First-principles data

Within Boltzmann equation in r2SCAN+U, with Al's mass set to 96, Al2WO6 (P42/mnm) (temperature: 300, mass of: Al, mass: 96.0) is found to have a relative coherence contribution to the lattice thermal conductivity at 300 K (BTE, r2SCAN+U, mass of one element modified) of 4.00 %, a ratio of four-phonon to total scattering for heat-transporting modes at T = 300 K in an r2SCAN+U BTE calculation with the mass of one atomic species altered of 4.0 %, a mean free path Λ50 at which the normalised cumulative κ_lat reaches 0.5 (r²SCAN+U BTE, one element's mass modified, T = 300 K) of 51.2 nm, a κ_lat(300 K) along the a axis from the BTE with r2SCAN+U force constants and mass substitution on one element of 14.75 W m-1 K-1, a b-axis lattice thermal conductivity κl at T = 300 K from Boltzmann transport theory in r2SCAN+U, with one element assigned a different mass of 14.75 W m-1 K-1 and a phonon thermal conductivity in the c direction at 300 K from the BTE with r2SCAN+U force constants and an artificial mass for one element of 14.98 W m-1 K-1.